Simulation summary

## lanthanum aluminum tungsten oxide LaAlWO6 [#149]
HSE06 results
calculated energy gap: 4.6 eV

## CdSnP2(100) grown on CuBr(100), coincidence cell 2
HSE06 results
remark: not checked against measurements
valence band offset Ev(CdSnP2) − Ev(CuBr): 0.58 eV
conduction band offset Ec(CdSnP2) − Ec(CuBr): -0.40 eV

## NpGa2 [Fd-3m]
MACE-MPA-0 (machine-learned potential) results
shear modulus (VRH average): 34.91 GPa
E_VRH: 93.01 GPa
second-order elastic constant C11: 165.5 GPa
second-order elastic constant C12: 55.73 GPa
second-order elastic constant C44: 25.58 GPa
Poisson's ratio (Hill): 0.332

## NiO2F [#2]
HSE06 results
calculated energy gap: 0.0 eV

## CrB-type YGe [#63]
r2SCAN results
K0: 85 GPa

## Ti2(PO4)3 [R-3c]
r2SCAN results
worst-axis resistivity scaling figure of merit ρ0 × λ: 84.1 ×10⁻¹⁶ Ω m²
transport spin polarization: -99 %

## Fe2Rh3Pt3 intermetallic [#47]
r2SCAN results
second-order elastic constant C44: 155 GPa
second-order elastic constant C55: 166 GPa
second-order elastic constant C66: 142 GPa

## Fe8Al [I4/mmm], (301) surface
r2SCAN results
surface energy: 2.4 J m⁻²

## BaIr2In9 intermetallic [#191]
r2SCAN results
highest phonon energy ħω_max: 32 meV

## ordered Ga0.25Al0.75N [#115], -2.4% biaxial strain in the (001) plane
HSE06+BSE results
589 nm refractive index with excitonic contributions included: 2.247

## Sr2Rh4GeAs3 [#115]
r2SCAN results
free-carrier plasma frequency: 3.64 eV
vF,rms: 4.52 ×10⁵ m/s
figure of merit ρ0λ: 17.8 ×10⁻¹⁶ Ω m²
smallest intraband plasma frequency: 2.18 eV
largest principal plasma frequency: 4.19 eV
ρλ product along the best axis: 13.5 ×10⁻¹⁶ Ω m²

## Ti3CP [#63]
r2SCAN results
second-order elastic constant C11: 360 GPa
second-order elastic constant C12: 108 GPa
second-order elastic constant C13: 103 GPa
second-order elastic constant C22: 257 GPa
second-order elastic constant C23: 137 GPa
second-order elastic constant C33: 375 GPa

## ZrVP [P4/nmm]
r2SCAN results
CIE L*: 79
a* (CIELAB colour): -1
CIELAB yellow-blue coordinate b*: 1
CIE 1976 a,b chroma: 1

## SrSi7P10 [#1], point defect H_i
DD-RSH-CAM results
(+1/0) thermodynamic transition level above the valence band edge: 1.34 eV
(+1/0) thermodynamic transition level below the conduction band edge: 0.02 eV

## C18H10FeN6Ni [Pnnm], 57Fe Mössbauer spectrum
r2SCAN+rVV10 results
isomer shift (IS) at the Fe site relative to α-Fe: 0.27 mm/s
Mössbauer quadrupole splitting of iron: -0.43 mm/s
Vzz at the Fe nucleus: -2.32 ×10²¹ V/m²
electric field gradient asymmetry η at the iron nucleus: 0.88

## oldhamite (CaS), at 300 K
r2SCAN results
median MFP of heat-carrying phonons: 43 nm
median velocity of the phonons responsible for heat conduction: 3.5 km s⁻¹
thermal-conductivity-weighted median phonon lifetime: 11 ps

## ZrBe2 intermetallic [#191]
r2SCAN results
unscreened free-carrier plasma energy ħω_p: 4.94 eV
minimum Drude plasma frequency over polarization directions: 4.39 eV
lowest plasmon frequency: 5.84 eV
−ε1/ε2 at 633 nm: 0.56
percentage of solar radiation absorbed by an opaque slab: 42 %
daylight transmittance of a 10 nm film: 43 %

## Ba2Sr3Pd [Immm]
r2SCAN results
cohesive energy per atom: 2.48 eV/atom
mass per unit volume: 3.49 g/cm³

## calcium zinc selenide CaZn3Se4 [#160]
HSE06 results
calculated energy gap: 2.3 eV

## titanium niobium iodide TiNbI6 [#12]
r2SCAN+U+rVV10 results
hole effective mass along [001]: 0.34 m₀
effective hole mass parallel to a: 3.7 m₀
effective mass of holes in the b direction: 7.5 m₀

## ZnBeO2 [I-42d], neutral O vacancy, O-rich
r2SCAN results
formation enthalpy: 5.3 eV

## La3Ag2Ga7 [R-3m]
r2SCAN results
Vzz at the Ag nucleus: -3.31 ×10²¹ V/m²
electric field gradient asymmetry η at the silver nucleus: 0.00

## AgCuCdSiS4 [#82]
r2SCAN results
hole eff. mass (directional harmonic avg.): 0.588 m₀

## BaSiAs2 [I-42d]
r2SCAN+rVV10 results
effective mass of electrons: 0.45 m₀